First-principles data

| formula | symmetry | theory | result |
|---|---|---|---|
| Sr6RhRu2O12 | #12 | DFT-r2SCAN | shear modulus 75.0 GPa; Young's modulus 191 GPa; Poisson ratio 0.27; density 5.90 g/cm³; hydrostatic bulk modulus 140 GPa; universal anisotropy index 0.34 |
| Mg16Al13 | Cm | DFT-r2SCAN | shear modulus 26.7 GPa; Young's modulus 68.9 GPa; Poisson ratio 0.29; density 2.17 g/cm³; hydrostatic bulk modulus 54.7 GPa; universal anisotropy index 0.42 |
| Cu4SiO6 | #122 | r2SCAN+U | shear modulus 30 GPa; Young's modulus 83 GPa |
| Ta6WRh | Pm-3 | DFT-r2SCAN | shear modulus 93.2 GPa; Young's modulus 247 GPa; Poisson ratio 0.32; density 16.4 g/cm³; hydrostatic bulk modulus 233 GPa; universal anisotropy index 0.36 |
| Ca2Ag2Ge | #15 | DFT-r2SCAN | shear modulus 19.6 GPa; Young's modulus 52.6 GPa; Poisson ratio 0.34; density 5.37 g/cm³; hydrostatic bulk modulus 54.9 GPa; universal anisotropy index 2.7 |
| SrIrSn3 | I4mm | DFT-r2SCAN | shear modulus 28.3 GPa; Young's modulus 75.6 GPa; Poisson ratio 0.33; density 8.19 g/cm³; hydrostatic bulk modulus 75.4 GPa; universal anisotropy index 0.25 |
| TaNb2Au | #65 | DFT-r2SCAN | shear modulus 58.2 GPa; Young's modulus 158 GPa; Poisson ratio 0.36; density 13.2 g/cm³; hydrostatic bulk modulus 186 GPa; universal anisotropy index 0.61 |
| ThCr2Si2-type PrCo2Si2 | - | DFT-r2SCAN | shear modulus 86.4 GPa; Young's modulus 210 GPa; Poisson ratio 0.22; density 6.65 g/cm³; hydrostatic bulk modulus 123 GPa; universal anisotropy index 0.56 |
| Bi3Co3O11 | #201 | DFT-r2SCAN | shear modulus 79 GPa; Young's modulus 205 GPa |
| Ca2Rh2Sb | C2/c | DFT-r2SCAN | shear modulus 33.6 GPa; Young's modulus 88.4 GPa; Poisson ratio 0.31; density 6.18 g/cm³; hydrostatic bulk modulus 77.7 GPa; universal anisotropy index 0.44 |
| Zr2Pd2Au | #63 | DFT-r2SCAN | shear modulus 49.8 GPa; Young's modulus 134 GPa; Poisson ratio 0.35; density 10.7 g/cm³; hydrostatic bulk modulus 150 GPa; universal anisotropy index 0.20 |
| La2FeGaO6 | #14 | r2SCAN+U | shear modulus 86 GPa; Young's modulus 223 GPa |
| MnVO3-I | - | r2SCAN+U | shear modulus 66 GPa; Young's modulus 174 GPa |
| V4WMo5 | #123 | DFT-r2SCAN | shear modulus 80.9 GPa; Young's modulus 219 GPa; Poisson ratio 0.35; density 9.86 g/cm³; hydrostatic bulk modulus 249 GPa; universal anisotropy index 1.0 |
| Ba6Bi2AsN | #14 | r2SCAN+rVV10 | shear modulus 13.8 GPa; Young's modulus 36.1 GPa; Poisson ratio 0.31; density 5.67 g/cm³; hydrostatic bulk modulus 32.2 GPa; universal anisotropy index 0.58 |
| PtTeSe | #11 | r2SCAN+D4 | shear modulus 29 GPa; Young's modulus 71 GPa |